Computed values

* AlNi14As (No. 123): r2SCAN+SOC μ₀M_spin 0.53 T
* Ni2FeB (No. 62): r2SCAN+SOC μ₀M_spin 1.00 T
* AlNi6Cr (No. 123): r2SCAN+SOC μ₀M_spin 0.18 T
* RhPt2 (I4/mmm): r2SCAN+SOC μ₀M_spin 0.45 T